Computed values

When YIn4N5 (I4/mmm) is calculated with AM05, the unit cell volume (Z = 2) is 263.7 Å³.
When edgarbaileyite (Hg6Si2O7) is calculated with CHGNet 0.3.0 (machine-learned potential), the unit cell volume is 561.9 Å³, the number of atoms in the cell is 30 and the volume per atom is 18.73 Å³.
When Hg1 S3 Se2 Zn4 (Imm2) is calculated with optPBE-vdW, the unit cell volume (20 atoms) is 461.2 Å³.
We ran r2SCAN+rVV10 on NaCdAlS3 (Cc) and found that its unit cell volume is 565.4 Å³ and its number of formula units Z is 4.
We ran DFT-r2SCAN on Ga5 O4 Ti1 (C2/m) and found that its unit cell volume is 1158 Å³ and its number of atoms in the cell is 80.
When B2 Fe3 Mn1 (Fmm2) is calculated with DFT-PBEsol, the unit cell volume is 206.2 Å³ and the number of atoms in the cell is 24.
We ran r2SCAN+rVV10 on Rh1 Sb1 Se5 Zr1 (Pm) and found that its unit cell volume is 1842 Å³, its number of atoms in the cell is 80 and its volume per atom is 23.02 Å³.
We ran DFT-PBEsol on wurtzite CdO and found that its unit cell volume (4 atoms) is 64.34 Å³ and its volume per atom is 16.09 Å³.
When Si-III is calculated with DFT-r2SCAN, the unit cell volume is 293.1 Å³ and the number of atoms in the cell is 16.
When Au3 K1 S2 (R-3m) is calculated with DFT-r2SCAN, the unit cell volume (hexagonal axes) is 389.5 Å³ and the number of formula units Z is 3.
We ran DFT (LDA) on Bi1 In1 (P4/nmm) and found that its unit cell volume (Z = 2) is 116.5 Å³.
When ThS (Fm-3m) is calculated with PET-OMATPES (a learned potential that was trained on r2SCAN), at its own relaxed structure and not DFT's, the unit cell volume is 187.2 Å³ and the number of atoms in the cell is 8.
When Al2 Ge1 O5 (Pnnm) is calculated with DFT-HSE06, the unit cell volume is 361.6 Å³, the number of formula units Z is 4 and the volume per atom is 11.30 Å³.
When Ag1 Ca1 Sb1 (P63mc) is calculated with r2SCAN+rVV10, the unit cell volume (6 atoms) is 147.4 Å³.
We ran MACE-MPA-0 (machine-learned potential) on Pd3 Rh1 Sc4 (P4/mmm) and found that its unit cell volume (8 atoms) is 142.6 Å³ and its volume per atom is 17.82 Å³.
We ran r2SCAN+D3(BJ) on C21H12OSe2 (P2/c) (remark: doubtful: the cells may differ in a second way, such as a distortion that only some of them made, so their differences needn't come from the stated change) and found that its unit cell volume is 762.3 Å³, its number of formula units Z is 2 and its volume per atom is 10.59 Å³.
When Sr3Zn2P4 (C2/m) is calculated with DFT-r2SCAN, the unit cell volume is 412.6 Å³, the number of atoms in the cell is 18 and the volume per atom is 22.92 Å³.
We ran DFT-r2SCAN on Ir1 Mo1 (P4/mmm) and found that its unit cell volume (2 atoms) is 29.50 Å³.
When Be5 Mg7 O24 Si6 (P1) is calculated with DFT-r2SCAN, the unit cell volume is 450.7 Å³ and the number of formula units Z is 1.
We ran CHGNet 0.3.0 (machine-learned potential) on Fe5 Ga2 Ni1 (I4/mmm) and found that its unit cell volume (16 atoms) is 190.3 Å³.
We ran EAM (force field) on Co1 Cu1 Pd8 (Cmmm) and found that its unit cell volume is 283.3 Å³ and its number of atoms in the cell is 20.
When Al2 As3 Ga1 (Immm) is calculated with DFT (LDA), the unit cell volume is 215.8 Å³ and the number of atoms in the cell is 12.
We ran PET-OMat-S (machine-learned potential) on Fe2 Ir1 Ni4 Pd1 (Pmmm) and found that its unit cell volume is 97.80 Å³ and its number of atoms in the cell is 8.
We ran PET-OMat-S (machine-learned potential) on Cd1 Mg1 O4 Zn2 (P3m1) and found that its unit cell volume is 214.8 Å³ and its number of formula units Z is 2.
When Li1 O1 Sb1 Te1 (R3m) is calculated with SevenNet-l3i5 (machine-learned potential), the unit cell volume (hexagonal axes, Z = 3) is 247.1 Å³ and the volume per atom is 20.59 Å³.
We ran HSE12s+SOC on Co1 Ge1 Nb1 (P63mc) and found that its unit cell volume is 84.70 Å³, its number of atoms in the cell is 6 and its volume per atom is 14.12 Å³.
When MgSnSi2O7 (C2) is calculated with rigid-ion Morse (force field), the unit cell volume (Z = 2) is 253.9 Å³ and the volume per atom is 11.54 Å³.
We ran DFT-HSE06 on CsRuF3 (P4/mmm) and found that its unit cell volume (Z = 1) is 92.20 Å³ and its volume per atom is 18.44 Å³.
When Ge1 Li4 O4 (P-1) is calculated with DFT-PBEsol, the unit cell volume is 176.6 Å³, the number of atoms in the cell is 18 and the volume per atom is 9.811 Å³.
We ran vdW-DF3-opt2 on Au3 Tm1 (Pmmn) and found that its unit cell volume (8 atoms) is 152.6 Å³ and its volume per atom is 19.08 Å³.
We ran mBEEF on Ge1 O4 Ti1 (Cmmm) and found that its unit cell volume is 119.1 Å³ and its number of formula units Z is 2.
When MgHgGe2As4 (C2) is calculated with GAM, the unit cell volume (16 atoms) is 432.6 Å³.